formula  space group  method  result
Si3Ge  P-4m2  GFN1-xTB (tight binding)  cell volume V (4 atoms) 90.24 Å³
CdF₆Ni  No. 148  PBEsol  unit-cell volume (hexagonal axes) 295.6 Å³; number of formula units Z 3